Compound, Space group, Functional, Result
triclinic C15H10ClNO2, "P-1, #2", r2SCAN+rVV10, absolute value of eQV_zz/h at the chlorine nucleus 67.4 MHz; highest NQR transition frequency for Cl 33.9 MHz
monoclinic C18H18O2S2, "P21/c, #14", r2SCAN+rVV10, absolute value of eQV_zz/h at the sulfur nucleus 29.8 MHz; highest NQR transition frequency for S 17.1 MHz
tetragonal BaCe2NiS5, "I4/mcm, #140", r2SCAN, absolute value of eQV_zz/h at the nickel nucleus 30.9 MHz; highest NQR transition frequency for Ni 15.7 MHz
monoclinic Mn2CoGaN, "C2/m, #12", r2SCAN, absolute value of eQV_zz/h at the cobalt nucleus 69.6 MHz; highest NQR transition frequency for Co 14.6 MHz; EFG Vzz (Ga) -1.85 ×10²¹ V/m²; Ga quadrupolar asymmetry parameter ηQ 0.52; absolute value of eQV_zz/h at the gallium nucleus 7.64 MHz; highest NQR transition frequency for Ga 3.98 MHz